First-principles data

Within HISS, the (100) surface of orthorhombic Sn2PdLa in Cmcm (11.2 Å thick layer) is found to have a DOS within ~0.2 eV of E_F of 0.505 states/eV per atom. Within PBEsol, the (001) surface of monoclinic Ta2Cr2C3 in C2/m (9.7 Å thick layer) is found to have a DOS within ~0.2 eV of E_F of 0.557 states/eV per atom, a spin polarization ratio near the Fermi energy of -16.37 % and a maximum local spin moment of 0.747 Bohr magnetons. Within r2SCAN, tetragonal WTiSi in P4/nmm is found to have a DOS within ~0.2 eV of E_F of 0.644 states/eV per atom. triclinic Ag6Au2Ti in P-1 (same cell size and shape as MnAu2Ag6) was studied in PBEsol, where its DOS within ~0.2 eV of E_F equals 0.469 states/eV per atom. hexagonal PtTiSc in P-62m was studied in optB86b-vdW, where its DOS within ~0.2 eV of E_F equals 0.776 states/eV per atom. Within r2SCAN+rVV10, the (100) surface of tetragonal Ni2MgSi2 in I4/mmm (9.5 Å thick layer) is found to have a DOS within ~0.2 eV of E_F of 0.412 states/eV per atom. Within HSE06, the (11-20) surface of rhombohedral InTi2N in R3m (7.6 Å thick layer) is found to have a DOS within ~0.2 eV of E_F of 0.466 states/eV per atom. BaCa in Cmmm was studied in r2SCAN+D3(BJ), where its DOS within ~0.2 eV of E_F equals 1.255 states/eV per atom, its mean magnitude of the group velocity on the Fermi surface equals 2.874 10⁵ m/s and its ħω_p (directional average) equals 2.607 eV.